Calculated properties

[r²SCAN+rVV10] SrCaNCl (Imma): bulk modulus B0 = 64 GPa
[hybrid DFT (HSE06)] K4ZnCl6 (R-3c): computed band gap = 5.8 eV